First-principles data

- MoRh2 in Pnma: r²SCAN Im ε_inter at ħω = 0.5 eV 118, Im ε_inter at ħω = 0.75 eV 78, Im ε_inter at ħω = 1 eV 55, Im ε_inter at ħω = 1.25 eV 52, Im ε_inter at ħω = 1.5 eV 55, Im ε_inter at ħω = 2 eV 51
- Ni4As in I4/m: r²SCAN Im ε_inter at ħω = 3 eV 10, Im ε_inter at ħω = 5 eV 7.2
- CaLaNi2Ge4 in Amm2: r²SCAN Im ε_inter at ħω = 0.5 eV 49, Im ε_inter at ħω = 0.75 eV 35, Im ε_inter at ħω = 1 eV 24, Im ε_inter at ħω = 1.25 eV 17, Im ε_inter at ħω = 1.5 eV 14, Im ε_inter at ħω = 2 eV 13
- Mg4Pd2In5 in P2/m: r²SCAN Im ε_inter at ħω = 3 eV 7.2, Im ε_inter at ħω = 5 eV 2.6
- AuSb2P in Cm: r²SCAN Im ε_inter at ħω = 3 eV 17, Im ε_inter at ħω = 5 eV 5.2
- In2Sc in Cmmm: r²SCAN Im ε_inter at ħω = 3 eV 14, Im ε_inter at ħω = 5 eV 8.1
- Al3NiZr3Ge2 in P-62m: r²SCAN Im ε_inter at ħω = 3 eV 19, Im ε_inter at ħω = 5 eV 14
- CdPt5As in P4/mmm: r²SCAN Im ε_inter at ħω = 3 eV 13, Im ε_inter at ħω = 5 eV 6.3
- Li3Sn2 in P21/m: r²SCAN Im ε_inter at ħω = 0.5 eV 24, Im ε_inter at ħω = 0.75 eV 30, Im ε_inter at ħω = 1 eV 27, Im ε_inter at ħω = 1.25 eV 19, Im ε_inter at ħω = 1.5 eV 22, Im ε_inter at ħω = 2 eV 18
- ZnZrHf in I4mm: r²SCAN Im ε_inter at ħω = 0.5 eV 25, Im ε_inter at ħω = 0.75 eV 27, Im ε_inter at ħω = 1 eV 29, Im ε_inter at ħω = 1.25 eV 24, Im ε_inter at ħω = 1.5 eV 21, Im ε_inter at ħω = 2 eV 26
- IrNiCrMo in Pmmm: r²SCAN Im ε_inter at ħω = 3 eV 28, Im ε_inter at ħω = 5 eV 8.8
- Y3AlSi3 in Cmcm: r²SCAN Im ε_inter at ħω = 3 eV 15, Im ε_inter at ħω = 5 eV 9.9
- K2Ag2Te3 in Cmcm: r2SCAN+rVV10 Im ε_inter at ħω = 0.5 eV 1.8, Im ε_inter at ħω = 0.75 eV 2.0, Im ε_inter at ħω = 1 eV 2.1, Im ε_inter at ħω = 1.25 eV 3.5, Im ε_inter at ħω = 1.5 eV 3.6, Im ε_inter at ħω = 2 eV 2.5
- Mo4W in C2/m: r²SCAN Im ε_inter at ħω = 3 eV 24, Im ε_inter at ħω = 5 eV 25
- AgScGe in P-6m2: r²SCAN Im ε_inter at ħω = 3 eV 19, Im ε_inter at ħω = 5 eV 8.1
- Pd3BaAs in P4/nmm: r²SCAN Im ε_inter at ħω = 0.5 eV 37, Im ε_inter at ħω = 0.75 eV 19, Im ε_inter at ħω = 1 eV 14, Im ε_inter at ħω = 1.25 eV 15, Im ε_inter at ħω = 1.5 eV 18, Im ε_inter at ħω = 2 eV 18